First-principles data

crystal, space group, case, method, result
In3GaP4, P-43m, temperature: 300, DFT-HSE06, "lattice thermal conductivity along the most conductive direction at room temperature from the Boltzmann transport equation with HSE06 54.56 W/(m K); HSE06-BTE average κ_lat at room temperature with no isotope scattering 55.46 W/(m K); HSE06-BTE ratio of four-phonon to total scattering for heat-conducting modes at room temperature 24.8 %; Λ at κ_cum/κL = 0.5 (HSE06 phonon BTE, 300 K) 596.2 nm; lattice contribution to the a-axis thermal conductivity at room temperature (HSE06 + BTE) 54.56 W/(m K); phononic thermal conductivity κph parallel to the crystallographic b axis at room temperature from the BTE at the HSE06 level 54.56 W/(m K)"
AcHO, "F-43m, no. 216", temperature: 300, DFT-HSE06, "lattice thermal conductivity along the most conductive direction at room temperature from the Boltzmann transport equation with HSE06 20.47 W/(m K); HSE06-BTE average κ_lat at room temperature with no isotope scattering 20.47 W/(m K); HSE06-BTE ratio of four-phonon to total scattering for heat-conducting modes at room temperature 6.5 %; Λ at κ_cum/κL = 0.5 (HSE06 phonon BTE, 300 K) 240.5 nm; lattice contribution to the a-axis thermal conductivity at room temperature (HSE06 + BTE) 20.47 W/(m K); phononic thermal conductivity κph parallel to the crystallographic b axis at room temperature from the BTE at the HSE06 level 20.47 W/(m K)"
ordered Mg0.75Hg0.25Te, "P-43m, no. 215", -, DFT-HSE06, lattice thermal conductivity along the most conductive direction at room temperature from the Boltzmann transport equation with HSE06 3.01 W/(m K)
Ga4GeSb2Te, "I-4, no. 82", "temperature: 300, grain: 20", DFT-HSE06, "lattice thermal conductivity along the most conductive direction at room temperature from the Boltzmann transport equation with HSE06 13.56 W/(m K); HSE06-BTE average κ_lat at room temperature with no isotope scattering 13.07 W/(m K); HSE06-BTE ratio of four-phonon to total scattering for heat-conducting modes at room temperature 9.6 %; Λ at κ_cum/κL = 0.5 (HSE06 phonon BTE, 300 K) 130.6 nm; lattice contribution to the a-axis thermal conductivity at room temperature (HSE06 + BTE) 13.56 W/(m K); phononic thermal conductivity κph parallel to the crystallographic b axis at room temperature from the BTE at the HSE06 level 13.56 W/(m K)"